Computed values

DFT-PBEsol predicts that VRh7 (space group Fm-3m) has a bulk elastic modulus of 292 GPa.

DFT-r2SCAN gives the yttrium magnesium copper germanide YMgCu₂Ge₂ (space group P-3m1) a main component Vzz of the EFG tensor at Y of 0.54 ×10²¹ V/m², a quadrupole asymmetry parameter for yttrium of 0.00, a main component Vzz of the EFG tensor at Mg of 0.08 ×10²¹ V/m², a quadrupole asymmetry parameter for magnesium of 0.00, a size of the Mg NMR quadrupolar coupling CQ of 0.401 MHz and a highest-frequency Mg NQR line of 0.120 MHz.

r2SCAN+U predicts that ZnNi2GeO5 (space group P21/m) has a calculated density of 6.20 g/cm3 and an energy above the convex hull of competing phases of 31 meV per atom.

r2SCAN+rVV10 predicts that the (010) surface of CaNb2O4 (space group Pbcm) has a surface electron affinity Eea calculated with a semilocal XC functional of 0.58 eV and a surface IE (semilocal DFT) of 2.08 eV.

DFT-HSE06 predicts that the (001) facet of G-lanthanum disilicate (terminated by 2 O, with La and SiO beneath, from the bulk band edges) has a conduction band minimum below the vacuum level of 0.93 eV.

DFT-r2SCAN predicts that RbAgZrTe2S (space group P21/m) has a bulk elastic modulus of 29 GPa.

r2SCAN+rVV10 gives the cesium barium bromide CsBa₂Br₅ (space group P2₁/c) a modulus of rigidity (G) of 10.0 GPa, a Young's modulus E of 25.6 GPa, a Poisson's ratio σ of 0.29, a calculated density of 4.56 g/cm3, a bulk modulus −V(∂P/∂V) of 19.5 GPa and an AU of 0.29. Experimentally, CsBa2Br5 (P21/c) has a density of 4.48 g/cm³ (single crystal, Eu-doped).

r2SCAN+rVV10 with HSE06 band edges predicts that the rhombohedral Ba₃Nb₂O₈ (01-12)/cubic MnSe (100) heterojunction has a barrier height for holes going from Ba₃Nb₂O₈ to MnSe of -3.82 eV and a barrier height for electrons going from MnSe to Ba₃Nb₂O₈ of 0.17 eV.

DFT-r2SCAN gives the potassium sodium titanium oxide KNaTiO₃ (space group C2/c) (600 K) a phonon frequency below which 50% of the heat is carried for a grain size of 100 nm of 85 cm^-1 and a phonon frequency below which 90% of the heat is carried for a grain size of 100 nm of 513 cm^-1.

DFT-r2SCAN gives interstitial Pd diffusion in Al₂O₃ (alumina) (space group R-3c) (corundum, neutral charge state) a barrier to migration along the (0 0 1) plane of 1.61 eV and an upper bound on the 3D migration barrier of 1.98 eV.

DFT-HSE06 gives Pb substituting for Ga in La2Ag3GaAl4 (space group P-4m2) (1 in 4) an electronic DOS in a window of about ±0.4 eV centered on the Fermi energy of 0.365 states/eV per atom.

DFT-r2SCAN predicts that the strontium gold gallium nitride Sr₂AuGaN (space group P2₁/m) has an absorption cross section per particle volume (C_abs/V) for a small sphere immersed in water, 400 to 700 nm of 25 μm²/μm³ and an absorption cross section per particle volume (C_abs/V) for a small sphere immersed in water, 700 to 1350 nm of 11 μm²/μm³.